{"compound": "CuAl2-type iron digermanide", "method": "r2SCAN meta-GGA", "worst-axis resistivity scaling figure of merit ρ0 × λ [×10⁻¹⁶ Ω m²]": 47.4}
{"compound": "Pa9O2N14", "space_group": "P-3, No. 147", "method": "r2SCAN meta-GGA", "number of 2p electrons per nitrogen atom in filled states": 3.7, "occupied N 2p band center relative to the Fermi level [eV]": -1.83}
{"compound": "gallium phosphite", "space_group": "P63/m, No. 176", "method": "r2SCAN meta-GGA", "DOS effective mass md* of the conduction band [mₑ]": 0.85, "effective conduction band density of states (300 K) [cm⁻³]": 2e+19, "splitting between the lowest and second-lowest conduction bands [eV]": 0.37, "hole mass [mₑ]": 7.5, "hole DOS effective mass [mₑ]": 16, "effective DOS Nv (T = 300 K) [cm⁻³]": 1.7e+21}
{"compound": "NiCo3Te8", "space_group": "C2/m, No. 12", "method": "r2SCAN+rVV10", "volume [Å3/atom]": 22.6}
{"compound": "SbO(AsO4)", "space_group": "C2/c, No. 15", "system": "300 K", "method": "r2SCAN meta-GGA", "frequency at which the normalised accumulated lattice thermal conductivity reaches 50% [cm⁻¹]": 62, "frequency at which the normalised accumulated lattice thermal conductivity reaches 90% [cm⁻¹]": 156}
{"compound": "RbCu2TaTe4", "space_group": "Ama2, No. 40", "system": "temperature: 300", "method": "Boltzmann equation in PET-MAD, on a structure that the potential relaxed and DFT didn't", "average lattice thermal conductivity at room temperature from the Boltzmann transport equation with a machine-learned potential [W/(m K)]": 0.30, "largest eigenvalue of the κl tensor at room temperature (MLIP + BTE) [W/(m K)]": 0.44, "κL along the lowest-κ direction at room temperature (MLIP, BTE) [W/(m K)]": 0.19, "ratio of maximum to minimum directional lattice thermal conductivity at room temperature from the Boltzmann transport equation with a machine learning interatomic potential": 2.33, "isotopically pure mean κL at room temperature (MLIP, BTE) [W/(m K)]": 0.31, "average phonon broadening relative to mode frequency at room temperature from the BTE with a machine-learning force field [%]": 5.60}
{"compound": "R3m MoS2(0001) on Pnma SrCaGe(001)", "method": "r2SCAN+rVV10 with HSE06 band edges", "barrier height for holes going from MoS2 to SrCaGe [eV]": -0.923, "barrier height for electrons going from SrCaGe to MoS2 [eV]": -0.369}
{"compound": "SrP3", "space_group": "C2/m, No. 12", "system": "Si replacing P, Wyck. 4i, x/a = 0.42, y/b = 0, z/c = 0.13", "method": "HSE06 hybrid DFT", "acceptor level (0/−) above Ev [eV]": 0.04, "acceptor level (0/−) below Ec [eV]": 0.93}
{"compound": "FrNa2AsS4", "space_group": "I-42m", "system": "+1.5% biaxial strain in the (100) plane", "method": "r2SCAN meta-GGA", "remark": "without LO-TO splitting", "maximum zone-center phonon frequency (no LO-TO splitting) [cm⁻¹]": 400}
{"compound": "Ti2VO6", "space_group": "Pnnm, No. 58", "method": "r2SCAN+U", "incompressibility [GPa]": 161}
{"compound": "La5YN6", "space_group": "C2/m, No. 12", "method": "r2SCAN meta-GGA", "effective hole mass mh parallel to [10−1] [mₑ]": 0.29, "hole effective mass along [010] [mₑ]": 2.3, "effective hole mass mh parallel to [101] [mₑ]": 2.3}
{"compound": "SrPd9Ge2", "space_group": "I41/amd, No. 141", "method": "r2SCAN meta-GGA", "Re εr at 633 nm wavelength": -5.6, "ε2 at 633 nm": 21}
{"compound": "SrCa6Mg6", "space_group": "Immm, No. 71", "method": "r2SCAN meta-GGA", "interband contribution to ε2 at 3 eV": 3.5, "interband contribution to ε2 at 5 eV": 3.0}
{"compound": "Cu alloyed with Si (T = 850 K)", "method": "r2SCAN meta-GGA", "grain boundary segregation free energy [eV]": -0.407, "E_seg at the most stable site [eV]": -0.515, "volume increase per atom of solute in solid solution [Å^3]": 0.768}
{"compound": "SrOsO4", "space_group": "Pbcm", "method": "HSE06 hybrid DFT", "calculated band-gap energy [eV]": 1.18}
{"compound": "monoclinic zirconium dioxide", "system": "complex formed by Cl replacing O and interstitial O", "method": "r2SCAN meta-GGA", "transition level (+/−) above Ev [eV]": 1.34, "double acceptor level (−/2−) above Ev [eV]": 4.28}